Computed values

formula	space group	system	method	remark	result
ordered Na0.5K0.5In0.5Ga0.5F3	F-43m	[001]–[110] shear strain: +3%	rev-vdW-DF2	-	E_strain 0.515 meV/atom; shearing stress 0.521 GPa
C26H17I2NO4	P-1	-	SevenNet-l3i5+D3(BJ) (machine-learned potential)	-	mean atomic volume 11.4 A^3/atom
BaBS3	P1	-	r2SCAN meta-GGA	signs depend on the cell's orientation	second-order nonlinear coefficient d22 -8.80 pm/V; second-order nonlinear coefficient d16 3.64 pm/V; second-order nonlinear coefficient d32 -3.61 pm/V; second-order nonlinear coefficient d12 -3.54 pm/V; second-order nonlinear coefficient d31 3.12 pm/V; second-order nonlinear coefficient d23 2.78 pm/V
ordered AlSb0.125As0.875	F-43m	neutral Vac(As), Wyckoff position 24g (0.5, 0.25, 0.25), As-rich limit	r2SCAN meta-GGA	-	energy of formation with atoms fixed at their unrelaxed positions 4.82 eV; change in net magnetic moment 1 μB
γ-Bi2MoO6(120) on a rhombohedral MgPdF6(01-12) substrate	-	-	r²SCAN+rVV10	-	work of interfacial separation 0.454 J m⁻²; minimum interfacial distance 1.94 Å; dipole-induced potential shift at the interface -0.851 eV
ordered Cd0.8Zn0.2S0.8Se0.2	Imm2	-	Stillinger-Weber (force field)	-	mean atomic volume 24.2 A^3/atom
Bi3SbTe6	R-3m	O(Te), Wyckoff position 6c at (0, 0, 0.21), growth conditions giving the defect its lowest formation energy	r²SCAN+rVV10 with HSE06 band edges	-	defect formation energy at mid-gap 1.48 eV
BaFeGe3	I4mm	-	r2SCAN meta-GGA	-	total magnetic moment per atom 0.00 Bohr magnetons per atom